Calculated properties

formula, space group, case, method, remark, result
ML PbI2 contacted by W(111), -, -, r2SCAN+rVV10, -, work function of the contact 4.288 eV
Sr3RhTi2O9, P-3m1, -, r²SCAN, -, computed whole band gap of the insulating spin 2.31 eV
Na3Ca(CO3)(PO4), P21/m, -, HSE, -, computed least direct gap 6.22 eV; computed band gap with spin-orbit coupling 6.20 eV
Ta4Ni3, P6/mmm, "(10-13) slab, without spin polarization", r²SCAN, -, work function 4.1 eV
Ta3FeNi, Cmme, 2/2 SL, HSE, -, magnetic moment 0.4 μB per atom
Ti2CoRh, P4/mmm, -, r²SCAN, -, volume 14 Å³ per atom
Sc2FeGeSi, C2/m, -, r²SCAN, -, mean Bader charge (Sc) 1.51 e; mean Bader charge (Fe) -0.38 e; mean Bader charge (Ge) -1.06 e; mean Bader charge (Si) -1.59 e
Ba3Sc2NpO9, P-3m1, -, r²SCAN, -, energy above hull 0.0 meV/atom; cohesive energy 6.42 eV/atom; density 6.59 g/cm³; formation energy with spin-orbit coupling -3.498 eV/atom
CrN2, P-6m2, CB electrons, r2SCAN with spin–orbit coupling, "The undoped crystal's own electrons and holes change the coefficient by 10 μV/K or more up to 10¹⁸ per cm³ at 600 K and up to 10²⁰ at 900 K, and the second set's often at heavier doping and lower temperature too. Those values, of which some even have their sign reversed, hang on the gap, and on giving electrons and holes the same relaxation time. r2SCAN usually makes a gap too narrow. HSE06 gives these bands a gap of 0.47 eV", Seebeck coefficient at 900 K (doping 1e+18 per cm³) 108 μV/K; Seebeck coefficient at 900 K (doping 1e+19 per cm³) -155 μV/K; Seebeck coefficient at 900 K (doping 1e+20 per cm³) -373 μV/K; Seebeck coefficient at 900 K (doping 1e+21 per cm³) -217 μV/K
Li5CrCl8, Cmmm, -, r2SCAN+U, -, other spins edge below the valence band top 0.21 eV; other spins edge above the conduction band bottom 1.29 eV
V2CrGa2, C2/m, -, r²SCAN, -, formation energy -0.2 eV per atom
BaInP, P63/mmc, -, RPA@r2SCAN, doubtful: it includes the strain energy of another functional's geometry, formation energy -0.6 eV per atom